{"compound": "CaZrPt", "space_group": "P4/nmm", "method": "DFT-r2SCAN", "electrons per atom (filled shells, Zr 4d)": 3.2, "band centre from the Fermi level (filled shells, Zr 4d) [eV]": -2.29, "electrons per atom (filled shells, Pt 5d)": 9.0, "band centre from the Fermi level (filled shells, Pt 5d) [eV]": -3.90}
{"compound": "Rb2VSe3", "space_group": "C2/m", "method": "r2SCAN+rVV10", "electrons per atom (filled shells, Rb 4p)": 6.0, "band centre from the valence band top (filled shells, Rb 4p) [eV]": -11.11, "electrons per atom (filled shells, V 3d)": 3.8, "band centre from the valence band top (filled shells, V 3d) [eV]": -2.22, "electrons per atom (filled shells, Se 4p)": 4.8, "band centre from the valence band top (filled shells, Se 4p) [eV]": -2.37}
{"compound": "Ba2Mg6ZnIn", "space_group": "R-3m", "method": "DFT-r2SCAN", "electrons per atom (filled shells, Ba 5p)": 6.0, "band centre from the Fermi level (filled shells, Ba 5p) [eV]": -14.48, "electrons per atom (filled shells, Zn 3d)": 10, "band centre from the Fermi level (filled shells, Zn 3d) [eV]": -7.61, "electrons per atom (filled shells, In 5s)": 1.7, "band centre from the Fermi level (filled shells, In 5s) [eV]": -5.62}
{"compound": "orthorhombic Al2 Ba1 Ca2 Ge2", "space_group": "No. 71", "method": "DFT-r2SCAN", "electrons per atom (filled shells, Ba 5p)": 5.9, "band centre from the Fermi level (filled shells, Ba 5p) [eV]": -13.36, "electrons per atom (filled shells, Al 3p)": 2.6, "band centre from the Fermi level (filled shells, Al 3p) [eV]": -2.51, "electrons per atom (filled shells, Ge 4s)": 1.5, "band centre from the Fermi level (filled shells, Ge 4s) [eV]": -8.30}
{"compound": "tetragonal Gd2 Pb1 Pd2", "space_group": "No. 127", "method": "DFT-r2SCAN", "electrons per atom (filled shells, Gd 5d)": 2.0, "band centre from the Fermi level (filled shells, Gd 5d) [eV]": -2.47, "electrons per atom (filled shells, Gd 4f)": 7.1, "band centre from the Fermi level (filled shells, Gd 4f) [eV]": -5.51, "electrons per atom (filled shells, Pd 4d)": 9.3, "band centre from the Fermi level (filled shells, Pd 4d) [eV]": -3.36}
{"compound": "orthorhombic As2 Si2 Ti5", "space_group": "No. 64", "method": "DFT-r2SCAN", "electrons per atom (filled shells, As 4p)": 3.8, "band centre from the Fermi level (filled shells, As 4p) [eV]": -3.87}
{"compound": "orthorhombic Au4 Ba3 Sn4", "space_group": "No. 71", "method": "DFT-r2SCAN", "electrons per atom (filled shells, Sn 5p)": 3.2, "band centre from the Fermi level (filled shells, Sn 5p) [eV]": -2.38}
{"compound": "orthorhombic Mn1 Rh1 Si1", "space_group": "No. 62", "method": "DFT-r2SCAN", "electrons per atom (filled shells, Mn 3d)": 5.6, "band centre from the Fermi level (filled shells, Mn 3d) [eV]": -3.08, "electrons per atom (filled shells, Rh 4d)": 8.5, "band centre from the Fermi level (filled shells, Rh 4d) [eV]": -3.48, "electrons per atom (filled shells, Si 3p)": 3.0, "band centre from the Fermi level (filled shells, Si 3p) [eV]": -4.27}
{"compound": "rhombohedral As1 Pu2 Rh3", "space_group": "No. 166", "method": "DFT-r2SCAN", "electrons per atom (filled shells, As 4s)": 1.4, "band centre from the Fermi level (filled shells, As 4s) [eV]": -12.49, "electrons per atom (filled shells, As 4p)": 3.3, "band centre from the Fermi level (filled shells, As 4p) [eV]": -4.83}
{"compound": "EuCu3Fe4O12", "space_group": "Im-3", "method": "r2SCAN+U", "electrons per atom (filled shells, Eu 5d)": 1.1, "band centre from the valence band top (filled shells, Eu 5d) [eV]": -3.38, "electrons per atom (filled shells, Eu 4f)": 6.2, "band centre from the valence band top (filled shells, Eu 4f) [eV]": -1.19, "electrons per atom (filled shells, Cu 3d)": 9.1, "band centre from the valence band top (filled shells, Cu 3d) [eV]": -3.96}
{"compound": "monoclinic Co2 Ta1 Te3", "space_group": "No. 11", "method": "r2SCAN+rVV10", "electrons per atom (filled shells, Co 3d)": 7.9, "band centre from the Fermi level (filled shells, Co 3d) [eV]": -2.23, "electrons per atom (filled shells, Ta 5d)": 4.1, "band centre from the Fermi level (filled shells, Ta 5d) [eV]": -2.97, "electrons per atom (filled shells, Te 5s)": 1.8, "band centre from the Fermi level (filled shells, Te 5s) [eV]": -11.83}
{"compound": "tetragonal Ca2 Cu1 Pd4 Sb3", "space_group": "No. 115", "method": "DFT-r2SCAN", "electrons per atom (filled shells, Sb 5p)": 3.8, "band centre from the Fermi level (filled shells, Sb 5p) [eV]": -3.39}
{"compound": "tetragonal Ag1 Cu1 Ga4", "space_group": "No. 123", "method": "DFT-r2SCAN", "electrons per atom (filled shells, Cu 3d)": 9.6, "band centre from the Fermi level (filled shells, Cu 3d) [eV]": -4.04, "electrons per atom (filled shells, Ag 4d)": 9.6, "band centre from the Fermi level (filled shells, Ag 4d) [eV]": -5.75, "electrons per atom (filled shells, Ga 4s)": 1.2, "band centre from the Fermi level (filled shells, Ga 4s) [eV]": -6.28}
{"compound": "triclinic C₁₅H₁₂N₄O", "space_group": "No. 2", "method": "r2SCAN+rVV10", "electrons per atom (filled shells, N 2p)": 3.3, "band centre from the valence band top (filled shells, N 2p) [eV]": -3.79}
{"compound": "cubic Fe1 S4 Yb2", "space_group": "No. 227", "method": "DFT-r2SCAN", "electrons per atom (filled shells, Yb 5d)": 1.8, "electrons per atom (filled shells, Yb 4f)": 13.6, "band centre from the Fermi level (filled shells, Yb 4f) [eV]": -1.16, "electrons per atom (filled shells, Fe 3d)": 6.1, "band centre from the Fermi level (filled shells, Fe 3d) [eV]": -4.80, "electrons per atom (filled shells, S 3p)": 4.8}
{"compound": "orthorhombic Ir2 Ni1 Sc3", "space_group": "No. 65", "method": "DFT-r2SCAN", "electrons per atom (filled shells, Sc 3d)": 1.9, "band centre from the Fermi level (filled shells, Sc 3d) [eV]": -2.74, "electrons per atom (filled shells, Ni 3d)": 8.9, "band centre from the Fermi level (filled shells, Ni 3d) [eV]": -2.00, "electrons per atom (filled shells, Ir 5d)": 8.1, "band centre from the Fermi level (filled shells, Ir 5d) [eV]": -3.08}
{"compound": "tetragonal As2 Hf1 Ni4", "space_group": "No. 136", "method": "DFT-r2SCAN", "electrons per atom (filled shells, As 4p)": 3.8, "band centre from the Fermi level (filled shells, As 4p) [eV]": -5.39}
{"compound": "rhombohedral Cr1 Ga5 Mn4 Rh10", "space_group": "No. 166", "method": "DFT-r2SCAN", "electrons per atom (filled shells, Ga 4s)": 1.2, "band centre from the Fermi level (filled shells, Ga 4s) [eV]": -7.39, "electrons per atom (filled shells, Ga 4p)": 2.3, "band centre from the Fermi level (filled shells, Ga 4p) [eV]": -3.97}
{"compound": "orthorhombic Al2 Fe1 O4", "space_group": "No. 74", "method": "r2SCAN+U", "electrons per atom (filled shells, Fe 3d)": 6.2, "band centre from the valence band top (filled shells, Fe 3d) [eV]": -3.21, "electrons per atom (filled shells, Al 3p)": 0.7, "band centre from the valence band top (filled shells, Al 3p) [eV]": -6.15, "electrons per atom (filled shells, O 2p)": 5.2, "band centre from the valence band top (filled shells, O 2p) [eV]": -4.96}
{"compound": "Ge2(BF4)F3", "space_group": "Pnma", "method": "r2SCAN+rVV10", "electrons per atom (filled shells, F 2p)": 5.5, "band centre from the valence band top (filled shells, F 2p) [eV]": -3.83}
{"compound": "monoclinic C3 Cs1 N3 Ni1 S3", "space_group": "No. 14", "method": "DFT-r2SCAN", "electrons per atom (filled shells, Cs 5p)": 6.0, "band centre from the valence band top (filled shells, Cs 5p) [eV]": -7.50, "electrons per atom (filled shells, Ni 3d)": 8.3, "band centre from the valence band top (filled shells, Ni 3d) [eV]": -1.95, "electrons per atom (filled shells, C 2p)": 2.1, "band centre from the valence band top (filled shells, C 2p) [eV]": -4.39}
{"compound": "cubic Bi2 Pd1", "space_group": "No. 225", "method": "r2SCAN+rVV10", "electrons per atom (filled shells, Pd 4d)": 9.3, "band centre from the Fermi level (filled shells, Pd 4d) [eV]": -3.26, "electrons per atom (filled shells, Bi 6s)": 1.9, "band centre from the Fermi level (filled shells, Bi 6s) [eV]": -10.86, "electrons per atom (filled shells, Bi 6p)": 3.1, "band centre from the Fermi level (filled shells, Bi 6p) [eV]": -3.17}
{"compound": "Hf3Ni2CuZn3", "space_group": "P-62m", "method": "DFT-r2SCAN", "electrons per atom (filled shells, Zn 3d)": 9.9, "band centre from the Fermi level (filled shells, Zn 3d) [eV]": -7.31}
{"compound": "Nb2RuPtSn2", "space_group": "I-42d", "method": "DFT-r2SCAN", "electrons per atom (filled shells, Sn 5s)": 1.3, "band centre from the valence band top (filled shells, Sn 5s) [eV]": -7.69, "electrons per atom (filled shells, Sn 5p)": 2.9, "band centre from the valence band top (filled shells, Sn 5p) [eV]": -2.72}